First-principles data

r2SCAN gives cubic Mn<sub>2</sub>MoSi in Fm-3m an atomic volume of 12 Å³/atom.